Calculated properties

Task: estimate the DFT-r2SCAN result for Sc3S4 in Cmmm.
Answer: ρλ along the worst axis 27.3 ×10⁻¹⁶ Ω m²

Q: What does DFT-r2SCAN give for Pa2MoSi2 in P4/mbm?
A: The ρλ along the worst axis is 17.8 ×10⁻¹⁶ Ω m².

Task: estimate the DFT-r2SCAN result for ScMg4 in I4/m.
Answer: ρλ along the worst axis 13.7 ×10⁻¹⁶ Ω m² and current spin polarization -6 %

Task: estimate the r2SCAN+rVV10 result for SrScAs in P4/nmm.
Answer: ρλ along the worst axis 55.3 ×10⁻¹⁶ Ω m² and current spin polarization 34 %

Task: estimate the DFT-r2SCAN result for PdAu4Zn3 in I4/mmm.
Answer: ρλ along the worst axis 16.1 ×10⁻¹⁶ Ω m²

Task: estimate the DFT-r2SCAN result for W2RhB2 in Immm.
Answer: ρλ along the worst axis 21.5 ×10⁻¹⁶ Ω m²

Q: What does r2SCAN+rVV10 give for CsAgCmSe3 in Cmcm?
A: The ρλ along the worst axis is 295 ×10⁻¹⁶ Ω m² and the current spin polarization is 98 %.

Task: estimate the DFT-r2SCAN result for CaMg4Ag2 in Cmmm.
Answer: ρλ along the worst axis 13.1 ×10⁻¹⁶ Ω m²

Task: estimate the r2SCAN+rVV10 result for KAgHgBr5 in C2/c.
Answer: ρλ along the worst axis 547 ×10⁻¹⁶ Ω m²

Task: estimate the DFT-r2SCAN result for Pd3PtZn4 in Pmmm.
Answer: ρλ along the worst axis 15.4 ×10⁻¹⁶ Ω m²

Task: estimate the DFT-r2SCAN result for ZrTiC2 in R-3m.
Answer: ρλ along the worst axis 28.0 ×10⁻¹⁶ Ω m²

Q: What does DFT-r2SCAN give for Nb10Sn3Ge3 in Fmm2?
A: The ρλ along the worst axis is 28.9 ×10⁻¹⁶ Ω m².

Task: estimate the DFT-r2SCAN result for LaRhPF in P4/nmm.
Answer: ρλ along the worst axis 189 ×10⁻¹⁶ Ω m²

Task: estimate the r2SCAN+rVV10 result for Ag2SbTe2Se in Cmc2_1.
Answer: ρλ along the worst axis 42.6 ×10⁻¹⁶ Ω m²

Task: estimate the DFT-r2SCAN result for TiPtCu in I4mm.
Answer: ρλ along the worst axis 19.3 ×10⁻¹⁶ Ω m²

Q: What does DFT-r2SCAN give for LaCu2Al2 in I4/mmm?
A: The ρλ along the worst axis is 12.0 ×10⁻¹⁶ Ω m².

Task: estimate the DFT-r2SCAN result for BaPdPtGe2 in I-4m2.
Answer: ρλ along the worst axis 31.4 ×10⁻¹⁶ Ω m²

Q: What does DFT-r2SCAN give for LaZn9Al2 in I4_1/amd?
A: The ρλ along the worst axis is 28.3 ×10⁻¹⁶ Ω m².

Task: estimate the r2SCAN+rVV10 result for LaZnBi2 in I4/mmm.
Answer: ρλ along the worst axis 105 ×10⁻¹⁶ Ω m²

Q: What does DFT-r2SCAN give for Ba2RhAg2 in C2/m?
A: The ρλ along the worst axis is 39.0 ×10⁻¹⁶ Ω m².

Q: What does DFT-r2SCAN give for In5Ga5Sn in P-6m2?
A: The ρλ along the worst axis is 11.6 ×10⁻¹⁶ Ω m².

Task: estimate the DFT-r2SCAN result for LaAu2Ge2 in I4/mmm.
Answer: ρλ along the worst axis 18.8 ×10⁻¹⁶ Ω m²

Q: What does DFT-r2SCAN give for NiCo2PdTe6 in R3?
A: The ρλ along the worst axis is 24.7 ×10⁻¹⁶ Ω m² and the current spin polarization is 52 %.

Task: estimate the DFT-r2SCAN result for TiNbInC in P-6m2.
Answer: ρλ along the worst axis 36.7 ×10⁻¹⁶ Ω m²

Q: What does DFT-r2SCAN give for CoTi2Te4 in C2/m?
A: The ρλ along the worst axis is 75.4 ×10⁻¹⁶ Ω m² and the current spin polarization is 100 %.

Q: What does DFT-r2SCAN give for La2IrPdZn in P4/nmm?
A: The ρλ along the worst axis is 54.3 ×10⁻¹⁶ Ω m².

Task: estimate the DFT-r2SCAN result for Mg3Ag in Pmmn.
Answer: ρλ along the worst axis 11.9 ×10⁻¹⁶ Ω m²

Q: What does DFT-r2SCAN give for Ca2YPt3 in Cmmm?
A: The ρλ along the worst axis is 15.3 ×10⁻¹⁶ Ω m².

Q: What does DFT-r2SCAN give for Mg2Pd2Si in C2/c?
A: The ρλ along the worst axis is 26.5 ×10⁻¹⁶ Ω m².

Task: estimate the DFT-r2SCAN result for Hf5AgSn3 in P63/mcm.
Answer: ρλ along the worst axis 46.8 ×10⁻¹⁶ Ω m²

Task: estimate the DFT-r2SCAN result for YTiCo11 in Imm2.
Answer: ρλ along the worst axis 17.2 ×10⁻¹⁶ Ω m² and current spin polarization 65 %

Q: What does DFT-r2SCAN give for YCoIn5 in P4/mmm?
A: The ρλ along the worst axis is 29.1 ×10⁻¹⁶ Ω m².